DFT results

amorphous 74.9ZnO-22.6SnO2-2.6In2O3 (mol%)
functional: r²SCAN+rVV10
remark: a learned potential made the glass
Cahill–Pohl κ_min at 300 K: 0.94 W/(m·K)
Cahill minimum lattice thermal conductivity κ_min at high temperature: 1.1 W/(m·K)
compressional wave velocity: 5.14 km/s
transverse acoustic velocity: 2.53 km/s

amorphous 35.1Ta2O5-28.4TiO2-27GeO2-9.5HfO2 (mol%)
functional: r²SCAN+rVV10
remark: a learned potential made the glass
Cahill–Pohl κ_min at 300 K: 0.81 W/(m·K)
Cahill minimum lattice thermal conductivity κ_min at high temperature: 0.88 W/(m·K)
compressional wave velocity: 4.30 km/s
transverse acoustic velocity: 2.33 km/s